Simulation summary

Q: What does r²SCAN give for the Y-Au-Zn-Al compound YAu4Zn2Al in R-3m?
A: The theoretical electronic band gap Eg with SOC included is 0.00 eV.

Task: estimate the r2SCAN+rVV10 result for B4H16U in Cmcm.
Answer: m*e (∥ layers) 4.0 m_0, density of states effective mass for electrons 3.8 m_0, electron effective density of states (Nc) at 300 K 1.8e+20 cm^-3, splitting between the lowest CB and the next like-spin CB 0.00 eV, separation between Ec↑ and Ec↓ 0.99 eV and effective hole mass 29 m_0

Q: What does r2SCAN+rVV10 give for F2HNO4S2 in P2_1?
A: The atomic volume is 12.6 Å³/atom.

Q: What does r²SCAN give for AgBi2RhO6 (silver bismuth rhodium oxide) in R3?
A: The elastic constant C15 is 5.8 GPa.

Q: What does PET-OMat-S (machine-learned potential) give for Cu3SbTe4 in I-42m?
A: The bulk modulus K is 50 GPa.

Task: estimate the r2SCAN with HSE06 band edges result for Er on InAs(001) (remark: this method failed a lab check: a barrier's change between two contacts on one III–V crystal; this method failed a lab check: a barrier's change between two nitrides or other such compounds on Si or Ge; 4f levels left out).
Answer: electron Schottky barrier -0.73 eV and hole Schottky barrier 0.98 eV

Task: estimate the r2SCAN+U result for Sr2La3CoFe4O15 in R3m (remark: has imaginary modes; without LO-TO splitting).
Answer: top zone-centre optical mode 737 cm^-1

Task: estimate the r²SCAN result for alpha-CdP2.
Answer: average on-site harmonic force constant for cadmium 91 N/m and average on-site harmonic force constant for phosphorus 193 N/m

Task: estimate the r2SCAN+rVV10 result for gamma-AgMgSb (temp. 300 K).
Answer: frequency below which phonons contribute 50% of κL in 100 nm grains 48 cm^-1 and frequency below which phonons contribute 90% of κL in 100 nm grains 105 cm^-1

Task: estimate the r²SCAN result for CaAl3P3 (calcium aluminum phosphide) in P6_3mc.
Answer: atomic volume 21.1 Å³/atom

Q: What does r2SCAN+rVV10 with HSE06 band edges give for the F-43m BP(100)/P4/nmm BaHBr(001) heterojunction?
A: The Ev(BP) - Ev(BaHBr) is -0.161 eV and the Ec(BP) - Ec(BaHBr) is -2.29 eV.

Q: What does PBEsol+DMFT give for the Mn-Pt compound Mn3Pt7 in C2/m (-1% [010] uniaxial strain)?
A: The largest screened d-shell local moment in the paramagnetic phase is 3.936 Bohr magnetons and the maximum short-time (τ = 0) d-shell moment is 4.040 Bohr magnetons.

Task: estimate the r²SCAN result for the Sc-Co-Al compound Sc2CoAl3 in P6_3/mmc.
Answer: DOS(EF) 0.23 per eV per atom

Q: What does r2SCAN+rVV10 give for Fr2NaInSb2 (francium sodium indium antimonide) in Ibam?
A: The number of electrons in occupied 5s states per In atom is 1.2, the DOS-weighted average of E − E_VBM over occupied In 5s states is -5.38 eV, the number of electrons in occupied 5p states per In atom is 1.9, the number of electrons in occupied 5s states per Sb atom is 1.7, the DOS-weighted average of E − E_VBM over occupied Sb 5s states is -8.28 eV and the number of electrons in occupied 5p states per Sb atom is 4.2.

Q: What does HSE give for H at an interstitial site in amorphous La0.1818Si0.1818O0.6364 (remark: this method failed its lab check; a learned potential made the glass)?
A: The site-to-site standard deviation of the ε(+1/0) transition level relative to the valence band maximum is 0.43 eV, the site-to-site standard deviation of the ε(0/-1) transition level relative to the valence band maximum is 0.42 eV and the site-to-site standard deviation of the ε(+1/-1) transition level relative to the valence band maximum is 0.25 eV.

Task: estimate the GGA-PBEsol result for MgScIrSi (magnesium scandium iridium silicide) in F-43m.
Answer: frequency of the lowest Γ-point optical mode (negative values denote imaginary frequencies) 151.1 cm^-1, mean phonon thermal conductivity κph at a temperature of 300 K 3.783 W/mK and direction-averaged lattice contribution to the thermal conductivity at 300 K with every element isotopically pure 3.816 W/mK

Task: estimate the r²SCAN result for the (0001) surface plane of BaNb2V2O11 (barium niobium vanadium oxide) in R-3m (top layer half a plane of Ba, then O, from the bulk band edges).
Answer: surface electron affinity χ 3.00 eV

Q: What does r²SCAN give for ScTaFe2 in P4/mmm?
A: The Vzz(Sc) is 1.66 ×10²¹ V/m², the asymmetry parameter of the electric field gradient at Sc is 0.09, the absolute value of the nuclear quadrupole coupling constant of scandium is 8.83 MHz, the highest Sc NQR frequency is 1.89 MHz, the Vzz(Ta) is -8.32 ×10²¹ V/m² and the asymmetry parameter of the electric field gradient at Ta is 0.18.

Q: What does r2SCAN+rVV10 give for PdPt2Sb2 (palladium platinum antimonide) in R-3m?
A: The ρ_calc is 12.49 g cm⁻³, the energy relative to competing phases is 8 meV atom⁻¹, the E_coh is 4.87 eV/atom and the electronic density of states at the Fermi level N(EF) is 0.35 per eV per atom.

Task: estimate the r²SCAN result for alpha-O7Si2Y2.
Answer: frequency of the lowest Γ-point optical mode (negative values denote imaginary frequencies) 54.62 cm^-1, orientationally averaged electronic relative permittivity εr,∞ 3.286 and n∞ (orientational average) 1.813
In the lab, O7Si2Y2 (phase not stated) shows a refractive index of 1.738 (at 589 nm, middle principal value).

Q: What does r²SCAN give for the Cr-Co-Ga compound Cr5Co11Ga8 in P-42m?
A: The heat of formation is -0.09 eV/atom.

Q: What does r2SCAN+rVV10 give for C14H17NO3 in Cc?
A: The atomic volume is 8.8 Å³/atom.

Task: estimate the r²SCAN result for a randomly substituted solid solution of Co2MnGa0.75Sb0.25 in Fm-3m.
Answer: mean nearest-neighbour Co–Ga distance 2.48 Å and mean nearest-neighbour Co–Sb distance 2.52 Å

Q: What does r²SCAN give for the Y-Ta-Ru compound YTaRu2 in P4/mmm?
A: The mean Y Bader volume is 14.1 Å3, the mean Ta Bader volume is 13.6 Å3 and the mean Ru Bader volume is 21.3 Å3.

Q: What does HSE give for BaCuO6Te in P312?
A: The theoretical energy gap is 1.62 eV.

Q: What does r²SCAN give for ordered Cd0.8Zn0.2O in R3m (temp. 300 K)?
A: The median free path ℓ of the phonons that carry heat is 20 nm, the thermal-conductivity-weighted median phonon group velocity is 1.9 km s⁻¹ and the median relaxation time τ of the heat carriers is 11 ps.

Task: estimate the r²SCAN result for Nb3Fe2 in P4/mmm.
Answer: width of the hyperbolic region 0.00 eV and avg. Im ε_inter for λ from 800 to 2500 nm 56

Q: What does r²SCAN give for Ca3Nd2PuN6 in C2/m?
A: The mh* along b is 1.3 m_0, the hole effective mass at 6 degrees from the crystallographic a direction is 1.3 m_0 and the mh* (6° from c*) is 2.6 m_0.

Q: What does r2SCAN+U give for the (100) surface plane of FeNbO4 (iron niobium oxide) in C2/m (top layer O, then Nb)?
A: The shift of the outer O atoms toward the vacuum, relative to the slab midplane is -0.30 Å.

Task: estimate the LDA result for Br3Mg3P in Pm-3m.
Answer: frequency of the lowest Γ-point optical mode (negative values denote imaginary frequencies) 39.42 cm^-1

Task: estimate the r2SCAN+rVV10 result for C16H8BrClF3NO in P-1.
Answer: mh* along b 2.0 m_0 and effective hole mass along a direction tilted 6° from the normal to the b–c plane 3.6 m_0

Task: estimate the r²SCAN result for Ba2HgO3 (barium mercury oxide) in R-3m.
Answer: frequency of the lowest Γ-point optical mode (negative values denote imaginary frequencies) 48.24 cm^-1, mean phonon thermal conductivity κph at a temperature of 300 K 2.473 W/mK, lattice thermal conductivity perpendicular to the c axis at 300 K 2.210 W/mK, lattice thermal conductivity κL along c at 300 K 2.997 W/mK and direction-averaged lattice contribution to the thermal conductivity at 300 K with every element isotopically pure 2.478 W/mK